Simulation summary

## triclinic Cu3Nb2O8 in P-1
DFT (r2SCAN) results
magnetic moment: 0.00 μB/formula unit

## MnCoNi2 in Pmmm
DFT (PBEsol) results
remark: another spin order may be lower
net moment: 5.95 μB/formula unit

## orthorhombic BiBr3 (bismuth(III) bromide) in Imma
DFT (PBE) results
total magnetic moment: 0.00 μB per formula unit

## β-germanium(IV) selenide
r²SCAN+rVV10 results
total magnetic moment per formula unit: 0.00 μB